Simulation summary

Task: estimate the HSE06 with spin–orbit coupling result for hole-type charge carriers in N2 S1 Te2 Y4 in C2/m.
Answer: (S²σ/τ)_max at T = 300 K 7.9 ×10¹⁰ W/(m K² s), (S²σ/τ)_max at T = 600 K 16 ×10¹⁰ W/(m K² s) and (S²σ/τ)_max at T = 900 K 27 ×10¹⁰ W/(m K² s)